First-principles data

With HSE06, we obtain for double perovskite barium manganese tungstate (remark: not the ground state) a volume of 13.8 Å³ per atom.
With r2SCAN+rVV10, we obtain for Mn4CrTe8 (C2/m) a magnetic moment of 1.39 μB per atom.
With PET-OMat-S (machine-learned potential), we obtain for SnSi3 (Pmmn) (-0.75% biaxial strain in the (010) plane) (remark: without LO-TO splitting) a highest zone-center phonon of 488 cm⁻¹.
Calculations on MgO(001) (rock salt structure) covered by Ta(110) with r2SCAN+rVV10 yield a spacing of 2.54 Å.
Calculations on P incorporated on the Se sublattice (PSe) (site 2 of 6) in MgCd2Se3 (Cm) (sublattice concentration 1/12) with PBEsol+D3 (remark: doubtful: the moment doesn't fit the electron count, so bands are partly filled on this k-mesh) yield a calculated widest gap near the Fermi level of 0.925 eV and a calculated gap between filled and empty levels of 0.000 eV.
With r2SCAN+rVV10 with HSE06 band edges, we obtain for N on Se's site in HgCd3Se4 (P-43m) (in the growth that favours it most) (remark: further charges may be stable) a formation energy with Fermi level in mid gap of 3.93 eV.
With r2SCAN+rVV10, we obtain for K2LiIrCl6 (P-3m1) an electron effective mass of 1.30 electron masses.
Calculations on Pb5SnS5Te (P3m1) ((11-20) biaxial strain, ε = -2%) with r2SCAN+rVV10 yield a lowest optical phonon at the zone centre (negative if imaginary) of 21.95 cm⁻¹.
Calculations on conduction electrons in GaAl(BO3)2 (R-3) with HSE06+SOC yield a Seebeck coefficient at 900 K (doping 1e+18 per cm³) of -659 μV/K, a Seebeck coefficient at 900 K (doping 1e+19 per cm³) of -461 μV/K, a Seebeck coefficient at 900 K (doping 1e+20 per cm³) of -265 μV/K and a Seebeck coefficient at 900 K (doping 1e+21 per cm³) of -93 μV/K.
With r²SCAN, we obtain for Pd6CuIn5 (Immm) a colour CIELAB (L*) of 74, a colour CIELAB (a*) of 14, a colour CIELAB (b*) of 12 and a colour CIELAB (C*) of 18.
With r²SCAN, we obtain for LaAu3Si2 (C2/m) a width of the hyperbolic range of photon energy of 0.00 eV, a chroma C* of 4.8, a lightness L* of 78, a redness a* of -2, a yellowness b* of 5 and a least plasma energy over polarisations of 2.65 eV.
Calculations on substitutional Fe on the Al or Ga site at the Al0.5Ga0.5As/GaAs(001) heterointerface (1.56·10¹⁴ at./cm²) with HSE06 yield an energy relative to the main interface site (in place of Ga, in the interior of GaAs) of 0.01 eV, an energy relative to the main interface site (in place of Ga, in the fourth atomic layer of GaAs) of 0.01 eV, an energy relative to the main interface site (in place of Ga, in the first atomic layer of Al0.5Ga0.5As) of 0.00 eV and an energy relative to the main interface site (in place of Ga, in the interior of Al0.5Ga0.5As) of 0.00 eV.